Simulation summary

formula & symmetry & functional & result \\
\hline
Y3InSe6 & Cmc21 & r²SCAN+rVV10 & electron mass (along c) 0.48 m_e; electron mass (along b) 0.84 m_e; electron mass (along a) 2.2 m_e \\
monoclinic HfSrGeO5 & C2/c & r²SCAN & electron mass (along b) 0.41 m_e; electron mass (at 18° from the normal to the bc plane) 0.44 m_e; electron mass (at 18° from c) 0.55 m_e \\
trigonal PtCoF6 & P-31c & r²SCAN+U & electron mass (in the ab plane) 4.3 m_e; electron mass (along c) 1.7 m_e \\
monoclinic TmDyNa2S4 & P2/m & r²SCAN & electron mass (along b) 0.50 m_e; electron mass (at 4° from a) 0.51 m_e; electron mass (at 4° from the normal to the ab plane) 0.76 m_e \\